Calculations on PbHfS3 (space group Pnma) with r2SCAN+SOC yield a ni(900 K) of 9.2e+15 cm⁻³.
With HSE06+SOC, we obtain for YIr4B4 (space group P42/n, #86) a ni(300 K) of 3.4e+21 cm⁻³, a ni(600 K) of 3.4e+21 cm⁻³ and a ni(900 K) of 3.4e+21 cm⁻³.